When 2H-niobium(IV) sulfide [P6₃/mmc, no. 194] (+2.4% (0001) biaxial strain) is calculated with GFN1-xTB (tight binding) (remark: doubtful: it relaxed to a cell whose proportions differ from the given one's by over 8%), the volume is 16.2 Å³/atom. We ran r2SCAN on Ba6PoO8 [Fm-3m] and found that its calculated band gap is 2.56 eV. When Mg₂ZnCrN₄ [I4̄2m, no. 121] is calculated with r2SCAN, the largest shear thickness coupling k2 is 3.2 %, the largest clamped film e31f is 0.61 C/m² and the largest harvesting figure is 3.0 GPa. When ScInAl₂O₆ [P3̄m1, no. 164] is calculated with PBEsol, the mean electron effective mass is 0.43 m_e. We ran HSE06 on V_O in a-O-La-Hf (18.2 at.% La and 18.2 at.% Hf, balance O) (remark: this method missed its lab check; a learned potential made the glass) and found that its standard deviation over sites of the vertical level above valence band (charge +2 to +1) is 0.12 eV, its standard deviation over sites of the vertical level above valence band (charge +1 to +2) is 0.31 eV, its standard deviation over sites of the vertical level above valence band (charge +1 to 0) is 0.26 eV, its standard deviation over sites of the vertical level above valence band (charge 0 to +1) is 0.35 eV, its standard deviation over sites of the vertical level above valence band (charge -1 to 0) is 0.28 eV and its standard deviation over sites of the vertical level above valence band (charge -2 to -1) is 0.28 eV. When Mg₄PdIn₂ [Cmmm, no. 65] is calculated with r2SCAN, the absorption of a small sphere in water (400 to 700 nm) is 13 μm²/μm³ and the absorption of a small sphere in water (700 to 1350 nm) is 4.2 μm²/μm³. When Mg₂PoSe [I4̄2d, no. 122] is calculated with r²SCAN+rVV10, the calculated least direct gap is 2.14 eV and the calculated band gap with spin-orbit coupling is 1.69 eV. When YZnSn₂ [P4/nmm, no. 129] is calculated with r2SCAN, the mean on site force constant (Y) is 99 N/m, the mean on site force constant (Zn) is 57 N/m and the mean on site force constant (Sn) is 86 N/m. We ran r2SCAN on Pd₅InS [P4/mmm, no. 123] and found that its phonon-limited resistivity at 300 K is 41.0 μΩ cm. When V_O in Li₂PdO₂ [Immm, no. 71] is calculated with HSE06, the transition level above valence band (+1/0) is 0.40 eV, the transition level below conduction band (+1/0) is 2.80 eV, the transition level above valence band (0/-1) is 2.47 eV and the transition level below conduction band (0/-1) is 0.73 eV. When AgCuF₆ [R3̄, no. 148] (-1.2% (112̄0) biaxial strain) is calculated with HISS (remark: without LO-TO splitting), the highest zone-center phonon frequency is 616 cm-1. We ran vdW-DF-C09 on a (010)-oriented AgCuAl surface [P2₁/m, no. 11] (11.0-Å-thick slab) (remark: doubtful) and found that its density of states within about 0.2 eV of the Fermi level is 0.255 states/eV per atom. We ran r²SCAN+rVV10 on Zr₆Cr₃Ir₂Pd [Cmmm, no. 65] and found that its density of states within about 0.4 eV of the Fermi level is 0.655 states/eV per atom, its spin polarisation near the Fermi level is -41.35 % and its largest spin moment on one atom is 2.255 μB. We ran r2SCAN on the O 1s core level of Ba3MgRuIrO9 [P-3m1] (reference: IrO2, in space group 136) and found that its binding energy from the valence band top is 528.71 eV, its binding energy shift is -1.29 eV, its initial state part of the shift is -1.58 eV and its screening part of the shift is 0.29 eV. We ran HSE06 on Mg₄AuCu₂Al [C2/m, no. 12] (remark: doubtful) and found that its calculated band gap is 0.00 eV. We ran r²SCAN + SOC on ordered HgSe₀.₈S₀.₂ [R3m, no. 160] (remark: The undoped crystal's own electrons and holes change the coefficient by 10 μV/K or more up to 10¹⁹ per cm³ at 300 K, up to 10²⁰ at 600 K and up to 10²⁰ at 900 K, and the second set's often at heavier doping and lower temperature too. Those values, of which some even have their sign reversed, hang on the overlap, and on giving electrons and holes the same relaxation time. r2SCAN can close a real gap) and found that its undoped conductivity over relaxation time (a, 300 K) is 0.98 ×10¹⁸ per Ω m s, its undoped conductivity over relaxation time (a, 600 K) is 2.5 ×10¹⁸ per Ω m s, its undoped conductivity over relaxation time (a, 900 K) is 4.4 ×10¹⁸ per Ω m s, its undoped conductivity over relaxation time (c, 300 K) is 0.61 ×10¹⁸ per Ω m s, its undoped conductivity over relaxation time (c, 600 K) is 1.9 ×10¹⁸ per Ω m s and its undoped conductivity over relaxation time (c, 900 K) is 3.4 ×10¹⁸ per Ω m s.